First-principles data

Crystal, Space group, Theory, Energy gap Eg from HSE06 with spin-orbit interaction [eV]
HgSb2, P-3m1, HSE06 with spin-orbit coupling, 0.00